Simulation summary

At the r2SCAN+rVV10 level, Tl₂MnSnSe₄ (I4̄2m) shows a volume of the conventional unit cell (Z = 2) of 435.7 Å³.
According to r2SCAN+SOC, SrCaMgSe₃ (C2/c) has a unit cell volume of 621.5 Å³, a number of atoms in the cell of 24 and a volume per atom of 25.90 Å³.
According to DFT (PBE), Hg2SSe (P3m1) has a unit cell volume of 462.8 Å³, a number of formula units Z of 4 and a volume per atom of 28.93 Å³.
At the DFT (r2SCAN) level, Mg₇CdZn₂S₆Se₄ (P1) shows a conventional cell volume of 470.1 Å³, a number of atoms in the cell of 20 and a volume per atom of 23.51 Å³.
At the r2SCAN+rVV10 level, Na₃Bi₂SbTe₆ (C2/m) shows a unit cell volume of 765.6 Å³ and a number of atoms in the cell of 24.
At the DFT (PBE) level, Ta₆SnGe (Pm3̄) shows a volume of the conventional unit cell of 145.0 Å³ and a number of formula units Z of 1.
According to DFT (r2SCAN), Ba₄Sr₂N₃H₃ (C2/m) has a unit cell volume of 523.4 Å³ and a number of atoms in the cell of 24.
According to rSCAN, B3 BeSe has a conventional cell volume of 137.2 Å³, a number of atoms in the cell of 8 and a volume per atom of 17.15 Å³.
According to DFT (r2SCAN), La₂YCo (Pnma) has a volume of the conventional unit cell of 462.7 Å³ and a number of formula units Z of 4.
According to DFT (r2SCAN), SnSi₃ (P1) has a unit cell volume of 1922 Å³ and a number of formula units Z of 20.
At the DFT (r2SCAN) level, marcasite-type OsP₂ shows a conventional cell volume (6 atoms) of 88.74 Å³ and a volume per atom of 14.79 Å³.
At the DFT (r2SCAN) level, Li₂Mg₂Si₃Te₃Se₆ (P1) shows a unit cell volume of 870.1 Å³ and a number of atoms in the cell of 32.
At the r2SCAN+rVV10 level, AgCdUCl₆ (P1̄) shows a volume of the conventional unit cell of 409.0 Å³, a number of formula units Z of 2 and a volume per atom of 22.72 Å³.
According to DFT (r2SCAN), Ca₇TiSn₄Se₁₆ (C2/m) has a volume of the unit cell (Z = 2) of 1551 Å³ and a volume per atom of 27.70 Å³.
According to PET-MAD-S 1.6+D3(BJ) (machine-learned potential), W₂MoSi₆ (C222) has a cell volume of 234.8 Å³ and a number of formula units Z of 2.
According to DFT (PBEsol), ZrTi₂NbSi₈ (Amm2) has a conventional cell volume of 352.1 Å³ and a number of atoms in the cell of 24.
According to DFT (r2SCAN), Pb₃Ga₈ (Immm) has a unit cell volume (22 atoms) of 494.1 Å³.
At the DFT (r2SCAN) level, Ni₄AgSe₈ (F4̄3m) (remark: doubtful: the cells may be in different spin or electronic states, so their differences needn't come from the stated change) shows a volume of the conventional unit cell (52 atoms) of 1052 Å³.
At the DFT (r2SCAN) level, Mn2VO4 (Cm) shows a unit cell volume (Z = 4) of 308.6 Å³ and a volume per atom of 11.02 Å³.
According to DFT (PBE), Ta₂NbCrN₄ (P3m1) has a volume of the conventional unit cell (8 atoms) of 99.70 Å³ and a volume per atom of 12.46 Å³.
At the DFT (r2SCAN) level, WIr₇ (Fm3̄m) shows a conventional cell volume of 458.9 Å³, a number of formula units Z of 4 and a volume per atom of 14.34 Å³.
According to r2SCAN+rVV10, Mo₂RhCo (P4/mmm) has a volume of the unit cell (4 atoms) of 54.29 Å³.
According to DFT (r2SCAN), Ti₂GeN (P6₃/mmc) has a volume of the conventional unit cell of 101.9 Å³, a number of formula units Z of 2 and a volume per atom of 12.74 Å³.
According to DFT (LDA), HfSn₃SSe₇ (P3m1) has a cell volume (12 atoms) of 286.2 Å³ and a volume per atom of 23.85 Å³.
According to PBE+D3, NaZnP (P4/nmm) has a volume of the unit cell of 109.9 Å³ and a number of formula units Z of 2.
According to DFT (PBEsol), TaMoIr₂ (Pmmm) has a conventional cell volume of 60.24 Å³ and a number of atoms in the cell of 4.
At the DFT (PBEsol) level, WMoC₂ (P6̄m2) shows a volume of the conventional unit cell of 40.89 Å³ and a number of formula units Z of 1.
At the DFT (r2SCAN) level, Cu₂HfTe₃ (C2/m) shows a conventional cell volume (Z = 4) of 601.0 Å³.
According to DFT (r2SCAN), IrPdGe₂ (Pmc2₁) has a unit cell volume of 126.8 Å³ and a number of atoms in the cell of 8.
At the DFT (PBEsol) level, CdZn₂Te₃ (P3m1) shows a cell volume (Z = 1) of 179.6 Å³.
According to r2SCAN+rVV10, Fe₂Pd₃Zn (P4/mmm) has a cell volume (Z = 1) of 81.80 Å³.
According to DFT (PBEsol), delta-WN (P-6m2) has a unit cell volume (Z = 1) of 20.11 Å³.